With r2SCAN, we obtain for Pd6BAs2 (space group P21/c) an energy above the hull (EAH) of 87 meV/atom, an E<sub>coh</sub> of 4.32 eV/atom, a DOS at E<sub>F</sub> of 0.38 per eV per atom, a γ<sub>bare</sub> of 8.10 mJ/(mol K²) and a density of 9.86 g/cm^3.

With r2SCAN, we obtain for RuAg₂SrF₈ (space group P2/m) a heat capacity at constant volume (50 K) of 78 J/(mol K), a heat capacity at constant volume (100 K) of 154 J/(mol K), a heat capacity at constant volume (200 K) of 230 J/(mol K), a heat capacity at constant volume (298 K) of 262 J/(mol K), a heat capacity at constant volume (600 K) of 288 J/(mol K) and a heat capacity at constant volume (1000 K) of 295 J/(mol K).

With PBEsol+DMFT, we obtain for Hf<sub>3</sub>Fe<sub>2</sub>In (space group P4/mmm) a coefficient of the T-linear term in the electronic heat capacity of 14.928 mJ/(mol K²).

Calculations on Y3BiS6 (space group R-3) with r²SCAN+rVV10 yield a vibrational contribution to the entropy at 50 K of 36 J/(mol K), a vibrational contribution to the entropy at 100 K of 108 J/(mol K), a vibrational contribution to the entropy at 200 K of 235 J/(mol K), a vibrational contribution to the entropy at 298 K of 323 J/(mol K), a vibrational contribution to the entropy at 600 K of 491 J/(mol K) and a vibrational contribution to the entropy at 1000 K of 616 J/(mol K).